monoclinic SrHg2InBi (space group C2/m), -1% (010) biaxial strain | HSE | calculated Eg: 0.00 eV
rhombohedral Zn3GaB6PO12 (space group R3m) | r²SCAN | maximum e33 over all directions: 0.20 C m⁻² | maximum longitudinal piezoelectric strain constant: 0.9 pC/N | maximum shear piezoelectric charge constant: 1.5 pC/N | absolute hydrostatic piezoelectric constant dh: 0.4 pC/N | maximum longitudinal piezoelectric voltage coefficient g33*: 12.2 mV m/N | largest squared thickness coupling factor: 0.2 %
tetragonal TiSn2O4 (space group P42/mbc) | r²SCAN | r2SCAN Boltzmann-transport lattice thermal conductivity κl along the best-conducting direction at 300 K: 5.74 W/(m K) | lattice thermal conductivity enhancement on isotopic purification at 300 K (r2SCAN): 1.08 %
cubic CuSbF6 (space group Fm-3m) | r2SCAN+SOC (remark: The undoped crystal's own electrons and holes change the coefficient by 10 μV/K or more up to 10²¹ per cm³ at 300 K, up to 10²¹ at 600 K and up to 10²¹ at 900 K, and the second set's often at heavier doping and lower temperature too. Those values, of which some even have their sign reversed, hang on the overlap, and on giving electrons and holes the same relaxation time. r2SCAN can close a real gap. HSE06 gives these bands a gap of 0.42 eV) | Seebeck coefficient at zero doping and 300 K with 1/τ(E) ∝ DOS(E): -95 μV K⁻¹ | Seebeck coefficient at zero doping and 600 K with 1/τ(E) ∝ DOS(E): -77 μV K⁻¹ | Seebeck coefficient at zero doping and 900 K with 1/τ(E) ∝ DOS(E): -69 μV K⁻¹
P63/mmc Co(0001) on F-43m CdS(110) | r2SCAN+rVV10 with HSE06 band edges (remark: this method failed a lab check: a barrier's change between two metals on one substrate) | electron injection barrier: -0.17 eV | hole injection barrier: 2.28 eV
tetragonal BaMg6Al2 (space group P4/mmm) | r²SCAN | stiffness coefficient c11: 84.2 GPa | stiffness coefficient c12: 5.4 GPa | stiffness coefficient c13: 32.1 GPa | stiffness coefficient c33: 44.7 GPa | stiffness coefficient c44: 40.2 GPa | stiffness coefficient c66: 23.8 GPa
tetragonal Ba2SrPd2 (space group P4/mbm) | r²SCAN | absorptive part ε2 of the interband dielectric function averaged from 800 to 2500 nm: 25
monoclinic BaSe3 (space group Pc) | r2SCAN+rVV10 | occupation n_5p per Ba atom: 6.0 | occupied Ba 5p band center relative to the valence band maximum: -12.82 eV | occupation n_4p per Se atom: 4.6 | occupied Se 4p band center relative to the valence band maximum: -2.74 eV
tetragonal TaFe2Ru (space group P4mm) | r2SCAN+SOC | MCA constant: -1.69 MJ/m³ | magnetocrystalline anisotropy (MCA): -0.29 meV per magnetic atom | spin-only magnetisation: 1.05 T
monoclinic Ni4B3 (space group C2/c), neutral nickel monovacancy, at (0.21, 0.43, 0.79), Wyckoff 8f, μ_Ni at the Ni-rich limit | r²SCAN | formation energy E_f: 1.49 eV
cubic NiTl2OsO6 (space group Fm-3m), neutral oxygen monovacancy, 40 atoms per supercell | PBEsol+DMFT (remark: not the ground state) | largest long-lived d-shell local moment in the paramagnetic state: 1.866 μB | max. instantaneous d moment: 1.917 μB
monoclinic ZnP2S6 (space group C2/c) | r²SCAN | splitting of the top two valence bands: 0.17 eV
hexagonal BaGaSi (space group P-6m2) | MS-B86bl | electronic density of states near the Fermi level (within about 0.4 eV): 0.460 states/eV per atom | enthalpy of mixing ΔH_mix from the P-3m1 end members BaSi2 and BaGa2: -25.38 meV atom⁻¹
Hf4Ta2Al3C3 (space group C2/c) | r²SCAN | occupation n_5d per Hf atom: 3.0 | mean energy of the filled hafnium 5d states measured from the Fermi level: -2.88 eV | occupation n_5d per Ta atom: 3.8 | mean energy of the filled tantalum 5d states measured from the Fermi level: -3.03 eV | occupation n_3p per Al atom: 2.3 | mean energy of the filled aluminum 3p states measured from the Fermi level: -2.69 eV
Cu2GaAlTe4 (space group I-42m), Hg substituting for Cu, 1 in 8 | r²SCAN (remark: doubtful) | substitution energy E_sub: 0.80 eV
trigonal Sr3TeS2 (space group P-3m1), negative charge carriers (e⁻) | HSE06+SOC | thermopower at 900 K for a doping level of 1e+18 cm⁻³: -632 μV K⁻¹ | thermopower at 900 K for a doping level of 1e+19 cm⁻³: -435 μV K⁻¹ | thermopower at 900 K for a doping level of 1e+20 cm⁻³: -242 μV K⁻¹ | thermopower at 900 K for a doping level of 1e+21 cm⁻³: -82 μV K⁻¹